DFT results

Task: estimate the r2SCAN+rVV10 with HSE06 band edges result for a Se vacancy defect in GeSeS in P2$_1$/c, no. 14 (under the most favorable growth conditions for the defect).
Answer: defect formation energy at the valence band maximum (q = +2) 0.44 eV, defect formation energy at the valence band maximum (q = +1) 1.10 eV, defect formation energy at the valence band maximum (q = 0) 1.48 eV, defect formation energy at the valence band maximum (q = -1) 3.38 eV and defect formation energy at the valence band maximum (q = -2) 5.44 eV

Task: estimate the r2SCAN meta-GGA result for ThSnNSeI (103) in Pmmn, no. 59.
Answer: surface formation energy 0.44 J/m²

Task: estimate the HSE12s result for Hf$_2$N in I4$_1$/amd, no. 141 (using the Ti$_2$N cell parameters).
Answer: computed energy band gap 0.00 eV

Task: estimate the r2SCAN meta-GGA result for Ba$_3$Cu$_2$O$_5$ in Immm, no. 71.
Answer: rms displacement of O along the a axis at 298 K 0.106 Å, rms displacement of O along the b axis at 298 K 0.089 Å and rms thermal displacement of O atoms parallel to c at 298 K 0.084 Å

Q: What does r2SCAN+rVV10 give for PtP2S6 in C2?
A: The cell volume per atom is 20.7 A^3/atom.

Q: What does r2SCAN shifted to the HSE06 gap + spin-orbit coupling give for Cs$_2$Sr$_2$BiAs in P4mm, no. 99?
A: The computed excess of the optical onset over the energy gap is 0.45 eV, the optical absorption edge at 10 μm⁻¹ (direct transitions only) is 2.21 eV, the direct absorption coefficient at 589 nm is 8.1 per μm and the theoretical maximum power conversion efficiency of a 0.5 μm thick solar cell from direct absorption is 23.7 %.

Task: estimate the r2SCAN+U result for Mn$_3$CrO$_6$ (01-12) in R-3, no. 148 (O termination above O and Mn, from the bulk band edges).
Answer: surface electron affinity (EA) 4.77 eV

Q: What does MACE-MPA-0 (machine-learned potential) give for Cs3TaS2Se2 in Fmm2 (-2% biaxial strain in the (001) plane)?
A: The minimum optical phonon frequency ω$_{min}$ at the Γ point (imaginary modes negative) is 30.22 cm⁻¹.

Q: What does HSE06 + spin-orbit coupling give for InP$_5$ in Pmc2$_1$, no. 26?
A: The thermopower S (undoped, a direction, 600 K) is 262 uV/K, the thermopower S (undoped, a direction, 900 K) is 209 uV/K, the intrinsic b-axis thermopower at 600 K is -392 uV/K, the intrinsic b-axis thermopower at 900 K is -163 uV/K, the S$_c$ (undoped, 600 K) is -33 uV/K and the S$_c$ (undoped, 900 K) is -19 uV/K.

Q: What does r2SCAN+U give for SrV$_2$F$_6$ in P-31m, no. 162?
A: The Sr root mean square displacement (1D RMSD) at 0 K is 0.042 Å, the V root mean square displacement (1D RMSD) at 0 K is 0.045 Å and the F root mean square displacement (1D RMSD) at 0 K is 0.068 Å.

Q: What does RPBE give for the (010) surface of Ni8P in Cmmm (remark: relaxed again to a volume 11% larger than its try's)?
A: The E$_{ads}$(N) from RPBE is -0.41 eV.

Q: What does MS0 give for Mn$_5$FeC$_2$ in Pmn2$_1$, no. 31?
A: The computed energy band gap is 0.00 eV.

Q: What does r2SCAN meta-GGA give for CaAgF$_5$ in P-1, no. 2?
A: The shortest Ag–F distance is 1.93 Å and the shortest Ca–F distance is 2.16 Å.

Task: estimate the r2SCAN with HSE06 band edges result for the Te self-interstitial in Ta$_2$O$_3$(TeO$_3$)$_2$ in P2$_1$/c, no. 14 (remark: further charges may be stable).
Answer: (0/2−) level relative to the valence band maximum 3.59 eV, (0/2−) level's depth below the conduction band minimum 1.08 eV, (2−/4−) level relative to the valence band maximum 4.01 eV and (2−/4−) level's depth below the conduction band minimum 0.67 eV

Q: What does r2SCAN+U+rVV10 give for CaFe$_2$O$_4$ (130) in Cmcm, no. 63?
A: The E$_{vac}$ − E$_{VBM}$ is 4.81 eV.

Task: estimate the r2SCAN meta-GGA result for Fe$_3$NiSb$_4$ in P2/m, no. 10.
Answer: modulus of elasticity in shear 50.0 GPa, Young's modulus (Y) 125 GPa, Poisson coefficient 0.25, mass density 8.11 g/cm^3, bulk modulus −V(∂P/∂V) 82.4 GPa and universal elastic anisotropy index 0.48

Task: estimate the HSE06 hybrid DFT result for a Pr atom occupying a Cu lattice site in CuGaSeS in I2$_1$2$_1$2$_1$, no. 24 (remark: further charges may be stable; 4f levels left out).
Answer: (2+/0) level relative to the valence band maximum 1.28 eV and (2+/0) level's depth below the conduction band minimum 0.46 eV

Q: What does r2SCAN meta-GGA give for Sr$_2$PdCuIn$_4$ in Amm2, no. 38?
A: The ε$_2$^inter(0.5 eV) is 48, the ε$_2$^inter(0.75 eV) is 44, the ε$_2$^inter(1 eV) is 33, the ε$_2$^inter(1.25 eV) is 25, the ε$_2$^inter(1.5 eV) is 21 and the ε$_2$^inter(2 eV) is 16.

Task: estimate the HSEsol result for NbRh$_3$Ga$_2$ in P4/mmm, no. 123 (using the VRh$_3$Ga$_2$ cell parameters).
Answer: computed energy band gap 0.00 eV

Q: What does r2SCAN+rVV10 give for Cs3Ce2BiTe6 in C2/m?
A: The principal component of the electric field gradient at the bismuth site is -8.35 ×10²¹ V/m², the Bi-site field-gradient asymmetry parameter is 0.04, the Bi quadrupolar coupling constant C$_Q$ (absolute value) is 85.2 MHz and the highest Bi NQR frequency is 14.2 MHz.

Q: What does r2SCAN meta-GGA give for Mg5Pt6Cu in Immm?
A: The N(E$_F$) with SOC is 0.27 per eV per atom and the atomisation energy per atom including spin-orbit effects is 4.37 eV atom⁻¹.

Q: What does r2SCAN+rVV10 give for S in R-3?
A: The mass density is 2.31 g/cm^3, the E$_{compound}$ − E$_{competing}$ phases is 39 meV/atom and the E$_{coh}$ is 3.01 eV atom⁻¹.
As measured, it has a density of 2.14 g/cm³ (epsilon rhombohedral (S6 rings)). As measured, S (Fddd) has a cohesive energy of 2.85 eV per atom (experimental).

Task: estimate the r2SCAN with HSE06 band edges result for a Fe atom occupying a Mg lattice site in Mg$_3$MoN$_4$ in Pmn2$_1$, no. 31 (Wyck. 4b, frac. coords. 0.25 0.33 0.5).
Answer: number of unpaired electrons (q = +2) 4, number of unpaired electrons (q = +1) 5, number of unpaired electrons (q = 0) 4 and number of unpaired electrons (q = -1) 3

Q: What does r2SCAN meta-GGA give for BaMgCu2P2 in P-3m1?
A: The minimum optical phonon frequency ω$_{min}$ at the Γ point (imaginary modes negative) is 82.39 cm⁻¹.

Q: What does r2SCAN meta-GGA give for TaNbPt2 in Cmmm?
A: The EPC constant λ is 0.33, the partial λ of the lowest three phonon branches relative to λ$_{tot}$ is 27 %, the SC transition temperature (Tc) is 0.00 K, the superconducting Tc from anisotropic theory is 0.13 K, the electronic heat capacity coefficient renormalised by electron-phonon coupling is 6.6 mJ/(K² mol of formula units) and the D(E$_F$) including both spins is 0.53 per eV per atom.

Q: What does r2SCAN+rVV10 give for the (110) surface of Cu6TaNbTe8 in P-4m2?
A: The E$_{vac}$ − E$_{VBM}$ is 4.55 eV.

Q: What does r2SCAN+U give for TiV$_2$O$_4$ in Ama2, no. 40?
A: The cell volume per atom is 10.9 A^3/atom.

Q: What does r2SCAN meta-GGA give for BaAl4 in I4/mmm?
A: The formation energy from the elements is -0.28 eV atom⁻¹.
In the lab, it shows a formation enthalpy of -28 kcal/mol (298 K).

Q: What does r2SCAN+rVV10 give for C20H30Se in C2?
A: The mean atoms-in-molecules (AIM) basin volume for C is 8.9 Å^3, the mean atoms-in-molecules (AIM) basin volume for H is 7.1 Å^3 and the mean atoms-in-molecules (AIM) basin volume for Se is 32.7 Å^3.

Q: What does r2SCAN+rVV10 give for Li$_2$BaMg$_2$GeTe$_2$ in R-3m, no. 166?
A: The formation energy from the elements is -1.04 eV atom⁻¹.

Q: What does r2SCAN meta-GGA give for TiP2 in Pnma?
A: The incompressibility is 137 GPa.

Q: What does r2SCAN meta-GGA give for SrAgAuGa$_2$ in Imm2, no. 44?
A: The Sr 4d partial density of states at the Fermi level per eV per Sr atom is 0.37, the Ag 4d partial density of states at the Fermi level per eV per Ag atom is 0.067, the Au 5d partial density of states at the Fermi level per eV per Au atom is 0.075, the Ga 4s partial density of states at the Fermi level per eV per Ga atom is 0.048 and the Ga 4p partial density of states at the Fermi level per eV per Ga atom is 0.41.